Calculated properties

According to DFT-PBE, cubic LuRh3H4 (Pm-3m) has a volume of the conventional unit cell (8 atoms) of 72.64 Å³.